Computed values

r2SCAN+U gives BO$_{3}$V (space group P2$_{1}$/m) a theoretical E$_{g}$ (direct) of 1.57 eV.

r²SCAN gives CoSbSe (space group P2$_{1}$3) a shear modulus of 84.7 GPa, a Young's modulus E of 202 GPa, a transverse contraction ratio of 0.19, a density of 7.96 g/cm³, a bulk modulus under hydrostatic loading of 110 GPa and a universal anisotropy index A^U of 0.12. When CoSbSe (marcasite type, Pnnm) is measured, the density is 7.68 g/cm³ (298 K, X-ray density).

r2SCAN+rVV10 gives La3ScS6 (space group R-3) a theoretical VBM–CBM gap of 2.8 eV.

HSE06 + SOC predicts that AsSbTe$_{3}$ (space group C2/m) has an equilibrium electron-hole pair density of the undoped crystal at 300 K of 1.1e+16 cm^-3, an equilibrium electron-hole pair density of the undoped crystal at 600 K of 1.3e+18 cm^-3 and an equilibrium electron-hole pair density of the undoped crystal at 900 K of 9.8e+18 cm^-3.

r2SCAN+rVV10 predicts that Pnma NiSi(001) on Fm-3m ScAs(100) has a W$_{sep}$ of 1.55 J/m2, a minimum interfacial distance of 2.38 Å and a contact potential difference (CPD) of 0.20 eV.

PBEsol+DMFT predicts that L12 Co$_{3}$Ta (space group Pm$\bar{3}$m) (+1.5% axial strain in the [111] direction) has a largest persistent d-electron local moment in the paramagnet of 0.227 Bohr magnetons, a largest instantaneous d-electron local moment of 1.442 Bohr magnetons and a m*/m$_{band}$ of 1.494.

GGA-PBEsol predicts that As$_{2}$In$_{4}$NP (space group P$\bar{4}$2m) has a wavenumber of the lowest-lying optical phonon at the Brillouin zone centre (negative if imaginary) of 56.65 cm⁻¹.

r²SCAN gives Ni3In (space group P63/mmc) (-2.4% uniaxial strain along [1-100], other dimensions held) (remark: without LO-TO splitting) a top zone-centre optical mode of 280 cm⁻¹.

HSE06 predicts that interstitial N in amorphous Al3O3N (mean over sites) (remark: this method missed its lab check in oxides; a learned potential made the glass) has a vertical charge transition level above the VBM, charge +1 to 0 of 3.57 eV, a vertical charge transition level below the CBM, charge +1 to 0 of 1.00 eV, a vertical charge transition level above the VBM, charge 0 to +1 of 0.06 eV, a vertical charge transition level below the CBM, charge 0 to +1 of 4.63 eV, a vertical charge transition level above the VBM, charge 0 to -1 of 3.97 eV and a vertical charge transition level below the CBM, charge 0 to -1 of 0.60 eV.

HSE06 gives a substitutional antimony impurity at the tin site in Ag$_{2}$MgS$_{4}$Sn (space group I$\bar{4}$) a (0/+) charge transition level above the VBM of 1.30 eV, a (0/+) charge transition level below the CBM of 0.62 eV, a (−/0) charge transition level above the VBM of 1.77 eV and a (−/0) charge transition level below the CBM of 0.15 eV.

r2SCAN+U predicts that Li2CoSiO4 (space group Pna21) has a bulk elastic modulus of 97 GPa.

r2SCAN+rVV10 gives the dilute limit of Co doping in PtTe (space group R$\bar{3}$m) (remark: it replaces Pt) an enthalpy of solution at saturation of 1.42 eV, a ΔV of -2.4 Å³ per solute atom and a solute magnetic moment of 1.4 Bohr magnetons.

r2SCAN+rVV10 gives BiSbSe$_{4}$Tl$_{2}$ (space group Imma) a Fermi-level DOS projected onto Se 4p orbitals (per eV per Se atom) of 0.004.

r2SCAN with HSE06 band edges predicts that a missing selenium atom in Ag$_{2}$BGaSe$_{4}$ (space group I$\bar{4}$) has a zero-phonon line for hole capture in charge state -1 of 1.64 eV, a relaxation energy for hole capture in charge state -1 of 0.47 eV, a mean phonon energy ħω for hole capture at q = -1 of 25 meV, a classical NMP hole-capture barrier (initial charge state -1) of 0.73 eV, a vertical emission energy for radiative hole capture by the -1 state of 1.17 eV and an emission bandwidth at 300 K for hole capture by a center of charge -1 of 0.38 eV.

r2SCAN+rVV10 predicts that a-Si$_{0.95}$Al$_{0.05}$O$_{0.79}$N$_{0.79}$ (remark: a learned potential made the glass) has a density of 2.80 g/cm³.

r2SCAN+DMFT at 600 K with a fixed double counting predicts that CS$_{2}$V$_{2}$ (space group R$\bar{3}$m) (double counting: fixed, bands: r2scan, kelvin: 600) has a smaller of the magnetic-ion shares of the valence and conduction band edge states in DMFT, taken as 0 when no gap exists or a wide band sets it of 0.00 %.